First-principles data

Pd(111) on MgF2(100) (rutile structure)
functional: r2SCAN+rVV10
remark: this method failed a lab check: a work of adhesion's change between two substrates
work of separation: 0.44 J/m²
work of adhesion (at most twice the metal's surface energy): 0.44 J/m²
contact angle: 140 degrees

NaCaIrH6 (sodium calcium iridium hydride) (F-43m), 300 K
functional: r²SCAN
median speed (heat carriers): 2.3 km/s

ordered Ba0.5Sr0.5O (R-3m), iron substituting for strontium (Fe_Sr)
functional: r2SCAN with HSE06 band edges
transition level above valence band (+1/0): 2.56 eV
transition level below conduction band (+1/0): 1.44 eV

Zr5Ge3 (zirconium germanide) (P6_3/mcm)
functional: r²SCAN
interband ε2 (0.5 eV): 46
interband ε2 (0.75 eV): 33
interband ε2 (1 eV): 23
interband ε2 (1.25 eV): 21
interband ε2 (1.5 eV): 22
interband ε2 (2 eV): 21